DFT results

Calculations on Ca₃Se₂Te (P3̄m1, no. 164) with r2SCAN yield a cell volume V of 169.6 Å³, a number of atoms in the cell of 6 and a volume per atom of 28.27 Å³.